Computed values

formula, symmetry, functional, remark, result
manganese distannide, No. 140, r2SCANh, -, cell volume 258.7 Å³; number of atoms in the cell 12
As16 In15 Pd1, No. 121, r2SCAN+rVV10, -, unit-cell volume (Z = 2) 1772 Å³
Ir3 Si4, No. 166, optPBE-vdW, -, "conventional cell volume (hexagonal axes, Z = 3) 331.4 Å³"
Ba2 Pt3, No. 166, DFT-LDA, -, unit-cell volume (hexagonal axes) 397.7 Å³; number of formula units Z 3
Ta1 V10 Zr1, No. 12, r²SCAN, -, unit cell volume (Z = 2) 347.2 Å³; volume per atom 14.47 Å³
h-ZrRuAs, -, r2SCAN+rVV10, -, cell volume V (Z = 3) 146.5 Å³
rock-salt lithium iodide, -, GGA-PBEsol, -, unit cell volume 205.5 Å³; number of atoms in the cell 8
Mn2 Sn2 U1, No. 139, r²SCAN, not the ground state; doubtful, unit-cell volume 226.9 Å³; number of atoms in the cell 10
Al1 In1 Y1, No. 194, HSEsol+SOC, -, unit cell volume 133.4 Å³; number of atoms in the cell 6
bct indium, -, r²SCAN, -, volume of the unit cell (2 atoms) 52.50 Å³
Cd2 Hg2 S3 Te1, No. 47, SevenNet-l3i5 (machine-learned potential), -, unit cell volume 187.2 Å³; number of formula units Z 1; volume per atom 23.40 Å³
Cu1 O2 Pd1, No. 47, r²SCAN, -, cell volume (Z = 1) 46.68 Å³
Al1 As2 In3 P2, No. 1, PET-OMAD-S+D3(BJ) (machine-learned potential), -, cell volume 393.9 Å³; number of atoms in the cell 16
cubic rubidium hexabromostannate, -, GGA-PBEsol, -, unit cell volume 1205 Å³; number of atoms in the cell 36
V2Ru5SiB2, P4/mbm, r²SCAN, -, unit cell volume 237.0 Å³; number of formula units Z 2
F8 Sn1 Ti1, No. 7, r2SCAN+rVV10, -, volume of the conventional unit cell (20 atoms) 256.4 Å³